Computed values

crystal; symmetry; system; theory; HSE06 donor ionization energy [eV]; HSE06 acceptor ionisation energy of the defect, measured from the top of the valence band [eV]; min(ET − EV, EC − ET) for the deepest defect level in HSE06 [eV]
hexagonal C6O3N6; P6_3/m; sulfur replacing nitrogen; the study of a defect in HSE06 (with r²SCAN+rVV10's lattice and size correction); 2.29; 3.17; 1.34